r2SCAN+rVV10 predicts that orthorhombic Pb3O2(TeO3) (Cmc21, No. 36) has a hull distance of 4 meV atom⁻¹, a cohesive energy of 4.17 eV atom⁻¹, a volumetric mass density of 8.14 g cm⁻³ and a formation energy with SOC of -1.180 eV atom⁻¹. Measurements on Pb3O2(TeO3) (cubic) find a density of 6.48 g/cm³ (powder). r2SCAN+rVV10 gives monoclinic Y4PTe2Se (P2/m, No. 10) a PDOS(EF) of yttrium 4d orbitals per eV per atom of Y of 0.62, a PDOS(EF) of phosphorus 3p orbitals per eV per atom of P of 0.048, a PDOS(EF) of tellurium 5s orbitals per eV per atom of Te of 0.004, a PDOS(EF) of tellurium 5p orbitals per eV per atom of Te of 0.081 and a PDOS(EF) of selenium 4p orbitals per eV per atom of Se of 0.047. r2SCAN+rVV10 with independent particles and HSE06's gap, where absorption reaches 1 per μm gives rhombohedral bismuth iodide (at the r2SCAN+rVV10 geometry) a theoretical opt. band gap of 3.11 eV. Experimentally, it has a band gap of 1.67 eV. PET-OMAD-S (machine-learned potential) predicts that orthorhombic ScAlN2 (Pmn21, No. 31) has a volume of 12.2 Å³/atom. DFT-r2SCAN gives rhombohedral Sr7Y6F31 (R3, No. 146) a ⟨q_Bader⟩(Sr) of 1.74 e, a ⟨q_Bader⟩(Y) of 2.31 e and a ⟨q_Bader⟩(F) of -0.84 e. DFT-HSE06 gives hexagonal Ba3LaRuIrO9 (P63mc, No. 186) a theoretical band gap of 1.36 eV. DFT-r2SCAN predicts that tetragonal Rb5LiSOTe (P4mm, No. 99) has a static dielectric constant ε0 of 7.7. r2SCAN+rVV10 predicts that C4H6N8O8 (P21) has a me* along b of 15 mₑ and an a-axis electron effective mass of 40 mₑ.